Calculated properties

Ru1 Ti3 in Fm-3m, no. 225, under an applied pressure of 7.5 GPa by PBEsol+DMFT → Sommerfeld coefficient 22.224 mJ/(mol K²)
Hf1 Nb1 S6 Sr2 in P4/mmm, no. 123 by PBEsol+DMFT → Sommerfeld coefficient 6.58 mJ/(mol K²)